Simulation summary

According to r2SCAN, the platinum zinc germanide Pt6Zn5Ge (Immm, No. 71) has a formation enthalpy of -0.52 eV atom⁻¹.